- CaInAlCl6 (space group P312): HISS unit cell volume (9 atoms) 267.8 Å³
- WCo2Ni (space group P4/mmm): PET-OMat-S (machine-learned potential) volume of the unit cell (Z = 1) 46.81 Å³
- Ce2GeCl2 (space group P-3m1): rev-vdW-DF2 cell volume V (5 atoms) 139.3 Å³
- Ga3Al2P5 (space group I-4m2): DFT (LDA) conventional cell volume 396.7 Å³, number of formula units Z 2